First-principles data

When RuCu3 (I4/mmm, tetragonal) is calculated with HSE06 hybrid DFT, the volume of the conventional unit cell is 98.65 Å³ and the number of formula units Z is 2.

When KBPO4F (Cc) is calculated with r2SCAN meta-GGA, the volume of the conventional unit cell is 411.8 Å³ and the number of atoms in the cell is 32.

When SrCaPb (Pnma, orthorhombic) is calculated with r2SCAN meta-GGA, the volume of the conventional unit cell (12 atoms) is 428.0 Å³ and the volume per atom is 35.67 Å³.

We ran r2SCAN+rVV10 on CsK2Sn2Cl7 (Imm2) and found that its volume of the conventional unit cell (Z = 2) is 784.1 Å³ and its volume per atom is 32.67 Å³.

We ran PW91 on YBi2 (Cmce, orthorhombic) and found that its volume of the conventional unit cell (24 atoms) is 744.0 Å³.

We ran r2SCAN meta-GGA on CaYPdPt (F-43m, cubic) and found that its volume of the conventional unit cell (Z = 4) is 335.7 Å³.

We ran MS-PBEl on CdSnSe (P3m1, trigonal) and found that its volume of the conventional unit cell is 77.55 Å³, its number of formula units Z is 1 and its volume per atom is 25.85 Å³.

When Sn3Se2S4 (P-3m1) is calculated with r2SCAN+rVV10, the volume of the conventional unit cell (Z = 1) is 219.9 Å³ and the volume per atom is 24.43 Å³.